Calculated properties

r2SCAN+rVV10 run on RbTlSiS3 (C2/m) finished: field gradient Vzz (Rb) = 2.66 ×10²¹ V/m², field gradient's asymmetry (Rb) = 0.00, quadrupole coupling size (Rb) = 8.59 MHz, highest NQR line (Rb) = 4.30 MHz, field gradient Vzz (Tl) = -12.5 ×10²¹ V/m², field gradient's asymmetry (Tl) = 0.20
r2SCAN run on PaGeO4Cl (C2/m) finished: field gradient Vzz (Pa) = -22.8 ×10²¹ V/m², field gradient's asymmetry (Pa) = 0.28, field gradient Vzz (Ge) = 5.67 ×10²¹ V/m², field gradient's asymmetry (Ge) = 0.08, quadrupole coupling size (Ge) = 26.9 MHz, highest NQR line (Ge) = 4.47 MHz
r2SCAN run on Ba2Cu2SeSF2 (P4mm) finished: field gradient Vzz (Cu) = -1.30 ×10²¹ V/m², field gradient's asymmetry (Cu) = 0.94, quadrupole coupling size (Cu) = 6.90 MHz, highest NQR line (Cu) = 3.92 MHz, field gradient Vzz (Se) = 0.98 ×10²¹ V/m², field gradient's asymmetry (Se) = 0.00
r2SCAN+rVV10 run on Ra2SrSe3 (P-3m1) finished: field gradient Vzz (Ra) = -5.71 ×10²¹ V/m², field gradient's asymmetry (Ra) = 0.00, field gradient Vzz (Sr) = 1.71 ×10²¹ V/m², field gradient's asymmetry (Sr) = 0.00, quadrupole coupling size (Sr) = 12.6 MHz, highest NQR line (Sr) = 2.11 MHz
r2SCAN run on Ga2TiO5 (C2/c) finished: field gradient Vzz (Ga) = -1.82 ×10²¹ V/m², field gradient's asymmetry (Ga) = 0.71, quadrupole coupling size (Ga) = 7.51 MHz, highest NQR line (Ga) = 4.06 MHz, field gradient Vzz (Ti) = 3.68 ×10²¹ V/m², field gradient's asymmetry (Ti) = 0.84
r2SCAN run on Y3Mg3Pd2Au (P-62m) finished: field gradient Vzz (Y) = 2.01 ×10²¹ V/m², field gradient's asymmetry (Y) = 0.53, field gradient Vzz (Mg) = 0.42 ×10²¹ V/m², field gradient's asymmetry (Mg) = 0.69, quadrupole coupling size (Mg) = 2.00 MHz, highest NQR line (Mg) = 0.557 MHz
r2SCAN run on AgCu2PS4 (Pmn21) finished: field gradient Vzz (Ag) = 4.09 ×10²¹ V/m², field gradient's asymmetry (Ag) = 0.18, field gradient Vzz (Cu) = 2.32 ×10²¹ V/m², field gradient's asymmetry (Cu) = 0.80, quadrupole coupling size (Cu) = 12.4 MHz, highest NQR line (Cu) = 6.81 MHz
r2SCAN run on FeCo5Al4 (P4/mmm) finished: field gradient Vzz (Fe) = 0.72 ×10²¹ V/m², field gradient's asymmetry (Fe) = 0.00
r2SCAN run on chromium aluminum carbide (Cr2AlC) (R3m) finished: field gradient Vzz (Al) = -3.08 ×10²¹ V/m², field gradient's asymmetry (Al) = 0.02, quadrupole coupling size (Al) = 10.9 MHz, highest NQR line (Al) = 3.28 MHz, field gradient Vzz (C) = 0.54 ×10²¹ V/m², field gradient's asymmetry (C) = 0.46
r2SCAN run on RbCuMnS2 (I-4m2) finished: field gradient Vzz (Rb) = -2.02 ×10²¹ V/m², field gradient's asymmetry (Rb) = 0.01, quadrupole coupling size (Rb) = 6.52 MHz, highest NQR line (Rb) = 3.26 MHz, field gradient Vzz (Cu) = 0.06 ×10²¹ V/m², field gradient's asymmetry (Cu) = 0.05
r2SCAN run on SmPO4 (P6422) finished: field gradient Vzz (P) = -0.67 ×10²¹ V/m², field gradient's asymmetry (P) = 0.35, field gradient Vzz (O) = 7.44 ×10²¹ V/m², field gradient's asymmetry (O) = 0.28, quadrupole coupling size (O) = 4.61 MHz, highest NQR line (O) = 1.36 MHz
r2SCAN run on Zr2IrSi2 (Immm) finished: field gradient Vzz (Zr) = -0.68 ×10²¹ V/m², field gradient's asymmetry (Zr) = 0.52, quadrupole coupling size (Zr) = 2.91 MHz, highest NQR line (Zr) = 0.833 MHz, field gradient Vzz (Si) = 2.45 ×10²¹ V/m²
r2SCAN run on RhSn (P6/mmm) finished: field gradient Vzz (Rh) = -6.70 ×10²¹ V/m², field gradient's asymmetry (Rh) = 0.93
r2SCAN+rVV10 run on Y3MgIn4Te8 (R-3m) finished: field gradient Vzz (Y) = 1.03 ×10²¹ V/m², field gradient's asymmetry (Y) = 0.05, field gradient Vzz (Mg) = -0.15 ×10²¹ V/m², field gradient's asymmetry (Mg) = 0.00, quadrupole coupling size (Mg) = 0.702 MHz, highest NQR line (Mg) = 0.211 MHz
r2SCAN run on HfTi5In2 (I4/mmm) finished: field gradient Vzz (Hf) = 23.7 ×10²¹ V/m², field gradient's asymmetry (Hf) = 0.00, quadrupole coupling size (Hf) = 1931 MHz, highest NQR line (Hf) = 414 MHz, field gradient Vzz (In) = -8.16 ×10²¹ V/m², field gradient's asymmetry (In) = 0.00
r2SCAN run on Y2Ni5Si4 (Fmmm) finished: field gradient Vzz (Y) = 4.58 ×10²¹ V/m², field gradient's asymmetry (Y) = 0.13, field gradient Vzz (Si) = 4.10 ×10²¹ V/m², field gradient's asymmetry (Si) = 0.82
r2SCAN run on PdAuGa2 (P21/m) finished: field gradient Vzz (Pd) = -1.92 ×10²¹ V/m², quadrupole coupling size (Pd) = 30.7 MHz, highest NQR line (Pd) = 8.95 MHz
r2SCAN run on Ta2Ni3Al (P63/mmc) finished: field gradient Vzz (Ta) = -3.83 ×10²¹ V/m², field gradient's asymmetry (Ta) = 0.00, quadrupole coupling size (Ta) = 294 MHz, highest NQR line (Ta) = 63.0 MHz, field gradient Vzz (Ni) = -1.54 ×10²¹ V/m², field gradient's asymmetry (Ni) = 0.90
r2SCAN+rVV10 run on La4As3Se (Pmmm) finished: field gradient Vzz (Se) = -1.38 ×10²¹ V/m², field gradient's asymmetry (Se) = 0.75
r2SCAN+rVV10 run on YZnInTe3 (P21/m) finished: field gradient Vzz (Y) = 1.59 ×10²¹ V/m², field gradient's asymmetry (Y) = 0.67, field gradient Vzz (Zn) = -0.72 ×10²¹ V/m², field gradient's asymmetry (Zn) = 0.97, quadrupole coupling size (Zn) = 2.13 MHz, highest NQR line (Zn) = 0.567 MHz
r2SCAN run on AgTi2S4 (C2/m) finished: field gradient Vzz (Ag) = -2.98 ×10²¹ V/m², field gradient's asymmetry (Ag) = 0.81, field gradient Vzz (Ti) = -1.61 ×10²¹ V/m², field gradient's asymmetry (Ti) = 0.05, quadrupole coupling size (Ti) = 9.59 MHz, highest NQR line (Ti) = 2.05 MHz
r2SCAN run on YScPt4Al2 (P-6m2) finished: field gradient Vzz (Al) = 3.06 ×10²¹ V/m², field gradient's asymmetry (Al) = 0.00, quadrupole coupling size (Al) = 10.8 MHz, highest NQR line (Al) = 3.25 MHz
r2SCAN run on V2RhGe (P21/m) finished: field gradient Vzz (Rh) = -5.59 ×10²¹ V/m², field gradient's asymmetry (Rh) = 0.32, field gradient Vzz (Ge) = 2.66 ×10²¹ V/m², field gradient's asymmetry (Ge) = 0.14, quadrupole coupling size (Ge) = 12.6 MHz, highest NQR line (Ge) = 2.09 MHz
r2SCAN run on Ba3AgPdO6 (R-3c) finished: field gradient Vzz (Ag) = -3.86 ×10²¹ V/m², field gradient's asymmetry (Ag) = 0.00, field gradient Vzz (Ba) = -9.92 ×10²¹ V/m², field gradient's asymmetry (Ba) = 0.86, quadrupole coupling size (Ba) = 56.6 MHz, highest NQR line (Ba) = 31.6 MHz
r2SCAN+rVV10 run on TlGdSiS4 (P21) finished: field gradient Vzz (Tl) = 6.97 ×10²¹ V/m², field gradient's asymmetry (Tl) = 0.48, field gradient Vzz (Gd) = -7.30 ×10²¹ V/m², field gradient's asymmetry (Gd) = 0.97, quadrupole coupling size (Gd) = 224 MHz, highest NQR line (Gd) = 129 MHz
r2SCAN run on Mg3Au4Ga2 (C2/m) finished: field gradient Vzz (Ga) = -3.27 ×10²¹ V/m², field gradient's asymmetry (Ga) = 0.15, quadrupole coupling size (Ga) = 13.5 MHz, highest NQR line (Ga) = 6.79 MHz
r2SCAN+U run on Bi2Cu3O8 (P21/c) finished: field gradient Vzz (Bi) = 21.8 ×10²¹ V/m², field gradient's asymmetry (Bi) = 0.50, quadrupole coupling size (Bi) = 222 MHz, highest NQR line (Bi) = 36.3 MHz
r2SCAN+U run on KMo3O6(PO4)2 (P21/m) finished: field gradient Vzz (K) = 1.33 ×10²¹ V/m², field gradient's asymmetry (K) = 0.75, quadrupole coupling size (K) = 1.94 MHz, highest NQR line (K) = 1.06 MHz
r2SCAN run on NaBeBO3 (P-1) finished: field gradient Vzz (Na) = 0.89 ×10²¹ V/m², field gradient's asymmetry (Na) = 0.52, quadrupole coupling size (Na) = 2.23 MHz, highest NQR line (Na) = 1.16 MHz, field gradient Vzz (Be) = 0.24 ×10²¹ V/m², field gradient's asymmetry (Be) = 0.98
r2SCAN run on Zr4FeAg (P4/mcc) finished: field gradient Vzz (Zr) = 7.67 ×10²¹ V/m², field gradient's asymmetry (Zr) = 0.33, quadrupole coupling size (Zr) = 32.6 MHz, highest NQR line (Zr) = 9.59 MHz, field gradient Vzz (Fe) = -3.33 ×10²¹ V/m², field gradient's asymmetry (Fe) = 0.00
r2SCAN+rVV10 run on chalcopyrite silver gallium selenide (I-42d) finished: field gradient Vzz (Se) = -18.3 ×10²¹ V/m², field gradient's asymmetry (Se) = 0.79
r2SCAN run on Sr4V2O4(Se2O5)(SeO3)4 (Fdd2) finished: field gradient Vzz (V) = 5.70 ×10²¹ V/m², field gradient's asymmetry (V) = 0.91, quadrupole coupling size (V) = 7.16 MHz, highest NQR line (V) = 1.40 MHz